First-principles data

## Br7 Cs3 V1 (space group P4/mbm)
r2SCAN+U+rVV10 shifted to the HSE06 gap results
refractive index at 589 nm (across c): 2.30
refractive index at 589 nm (along c): 2.12

## Rb2Ni2UTe4 (space group P-1)
r2SCAN+rVV10 shifted to the HSE06 gap results
refractive index at 589 nm (at 26° from b): 2.54
refractive index at 589 nm (at 16° from c): 2.72
refractive index at 589 nm (at 16° from a): 3.10

## Bi1 Cu1 P2 Se6 (space group R3̄)
r2SCAN shifted to the HSE06 gap + SOC results
refractive index at 589 nm (across c): 4.21
refractive index at 589 nm (along c): 3.26

## Ce2 Cs3 Se6 Tl1 (space group C2/m)
r2SCAN+rVV10 shifted to the HSE06 gap results
refractive index at 589 nm (nearly perpendicular to the ab plane): 2.83
refractive index at 589 nm (at 10° from a): 3.11
refractive index at 589 nm (along b): 3.18

## C₁₂H₁₀Cl₃NO₃S (space group P2₁/m)
r2SCAN+rVV10 shifted to the HSE06 gap results
refractive index at 589 nm (along b): 1.56
refractive index at 589 nm (perpendicular to the ab plane): 1.84
refractive index at 589 nm (along a): 2.01

## C14H15NO7 (space group P21)
r2SCAN+rVV10 shifted to the HSE06 gap results
refractive index at 589 nm (at 42° from a): 1.58
refractive index at 589 nm (along b): 1.78
refractive index at 589 nm (at 48° from c): 1.99

## Br1 Cl1 Fr1 (space group I4/mmm)
r2SCAN+rVV10 shifted to the HSE06 gap results
refractive index at 589 nm (across c): 1.63
refractive index at 589 nm (along c): 2.84

## Li3ScPu2Te6 (space group C2/m)
r2SCAN+rVV10 shifted to the HSE06 gap results
refractive index at 589 nm (nearly perpendicular to the ab plane): 2.98
refractive index at 589 nm (at 10° from a): 3.21
refractive index at 589 nm (along b): 3.38

## Ge1 I6 Pb2 (space group R3̄m)
r2SCAN+rVV10 shifted to the HSE06 gap results
refractive index at 589 nm (across c): 2.82
refractive index at 589 nm (along c): 2.74

## strontium manganese trioxide (space group P6₃mc)
r2SCAN+U shifted to the HSE06 gap results
refractive index at 589 nm (across c): 2.12
refractive index at 589 nm (along c): 2.42

## C₄H₁₂N₆O₃ (space group P1̄)
r2SCAN+rVV10 shifted to the HSE06 gap results
refractive index at 589 nm (at 41° from a): 1.53
refractive index at 589 nm (at 34° from b): 1.66
refractive index at 589 nm (at 20° from c): 1.79

## B1 F5 Tl1 (space group P1̄)
r2SCAN shifted to the HSE06 gap results
refractive index at 589 nm (at 30° from b): 1.49
refractive index at 589 nm (at 4° from a): 1.52
refractive index at 589 nm (at 59° from c): 1.61

## Al3 Li3 O8 Si1 (space group R3̄m)
r2SCAN shifted to the HSE06 gap results
refractive index at 589 nm (across c): 1.68
refractive index at 589 nm (along c): 1.65

## Ge1 Rb2 S4 Zn1 (space group Fddd)
r2SCAN+rVV10 shifted to the HSE06 gap results
refractive index at 589 nm (along a): 2.13
refractive index at 589 nm (along b): 2.01
refractive index at 589 nm (along c): 2.03

## O6 Pb2 Sb1 Y1 (space group C2/m)
r2SCAN shifted to the HSE06 gap + SOC results
refractive index at 589 nm (at 46° from c): 2.38
refractive index at 589 nm (along b): 2.39
refractive index at 589 nm (at 11° from a): 2.40

## LiScTeSe (space group P3m1)
r2SCAN+rVV10 shifted to the HSE06 gap results
refractive index at 589 nm (across c): 3.17
refractive index at 589 nm (along c): 2.60